DFT results

r2SCAN+rVV10 predicts that LiMg6ScO8 (space group Fm-3m) has a cell volume V (Z = 4) of 603.5 Å³.